At the PBEsol+DMFT level, Se4Sn2Te2Ti (space group C2/m) shows a Sommerfeld coefficient γ of 9.288 mJ/(mol K²).
According to PBEsol+DMFT, the MoSi6Zr2(001) surface (space group C222) (20.0-Å-thick slab) has a Sommerfeld coefficient γ of 8.100 mJ/(mol K²).
At the r²SCAN level, AsBiPt (space group P213) shows a distance to the convex hull of 56 meV/atom, a cohesion energy of 3.99 eV/atom, a density of states at the Fermi level of 0.12 per eV per atom, a bare electronic specific heat coefficient γ of 0.84 mJ/(mol K²), a density ρ of 12.18 g cm⁻³ and a heat of formation with spin-orbit effects included of -0.330 eV/atom.
According to PBEsol+DMFT, FeIr2 (space group P-3m1) has a Sommerfeld coefficient γ of 28.497 mJ/(mol K²).
According to PBEsol+DMFT, Cu2IrNi (space group I4/mmm) (biaxially strained by -2.4% in the (100) plane, cell otherwise fixed) has a Sommerfeld coefficient γ of 20.464 mJ/(mol K²).
According to PBEsol+DMFT, NbS4Ti (space group C2/m) has a Sommerfeld coefficient γ of 6.696 mJ/(mol K²).
At the r²SCAN level, Ca3Pt2Sn4 (space group C2/m) shows a distance to the convex hull of 46 meV/atom, a cohesion energy of 4.21 eV/atom, a density of states at the Fermi level of 0.38 per eV per atom, a bare electronic specific heat coefficient γ of 8.10 mJ/(mol K²), a density ρ of 7.23 g cm⁻³ and a heat of formation with spin-orbit effects included of -0.790 eV/atom.
According to PBEsol+DMFT, the NTiW(110) surface (space group I41md) (4.5-Å-thick slab) has a Sommerfeld coefficient γ of 8.232 mJ/(mol K²).
At the r²SCAN, harmonic level, ZnGaGeN3 (space group P21) shows a ratio of the frequencies just above and just below the lowest phonon gap in r2SCAN (1 for a gapless spectrum) of 1.37, a r2SCAN zero-point vibrational energy of 77.6 meV/atom and a S_vib(298 K, r2SCAN) of 99.6 J/(mol K).
At the r²SCAN level, Au2BaCaP2 (space group P-3m1) shows a distance to the convex hull of 0.0 meV/atom, a cohesion energy of 3.98 eV/atom, a density of states at the Fermi level of 0.08 per eV per atom, a bare electronic specific heat coefficient γ of 1.14 mJ/(mol K²), a density ρ of 7.58 g cm⁻³ and a heat of formation with spin-orbit effects included of -1.038 eV/atom.
At the r²SCAN level, CuNi2Pd9 (space group P4/mmm) shows a distance to the convex hull of 29 meV/atom, a cohesion energy of 4.18 eV/atom, a density of states at the Fermi level of 0.97 per eV per atom, a bare electronic specific heat coefficient γ of 27.5 mJ/(mol K²) and a density ρ of 11.15 g cm⁻³.
At the r²SCAN+rVV10 level, BeI3Rb (space group C2/m) shows a vib. entropy (50 K) of 68.0 J/(mol K), a vib. entropy (100 K) of 127.0 J/(mol K), a vib. entropy (200 K) of 198.0 J/(mol K), a vib. entropy (298 K) of 243.0 J/(mol K), a vib. entropy (600 K) of 327.0 J/(mol K) and a vib. entropy (1000 K) of 390.0 J/(mol K).